DFT results

r2SCAN meta-GGA run on Na2CuSiS4 (I-4) finished: computed electronic band gap = 0.44 eV
r2SCAN meta-GGA run on NbAgF6 (P4_2/mcm) finished: energy above the hull (EAH) = 0.0 meV/atom, atomization energy per atom = 4.68 eV atom⁻¹, ρ_calc = 4.47 g/cm^3